DFT results

junction between Zn0.5625Cd0.4375Se and CdS, coherently strained to (001)-oriented InP | HSE06+SOC | CBO (second layer − the first layer) -0.258 eV | VBO (first layer − the second layer) 0.573 eV | calculated band gap E_g of the first layer 1.776 eV | calculated band gap E_g of the second layer 2.092 eV
junction between Al0.1875Ga0.8125As0.4375P0.5625 and In0.4375Ga0.5625P, coherently strained to (001)-oriented GaAs | HSE06+SOC | CBO (second layer − the first layer) -0.015 eV | VBO (first layer − the second layer) 0.192 eV | calculated band gap E_g of the first layer 1.778 eV | calculated band gap E_g of the second layer 1.955 eV
junction between SrZr0.25Ge0.75O3 and K0.5Ag0.5TaO3, coherently strained to (001)-oriented K0.5Ag0.5TaO3 | a dielectric-dependent hybrid+SOC (remark: this method failed a lab check: barrier for electrons) | CBO (second layer − the first layer) -0.798 eV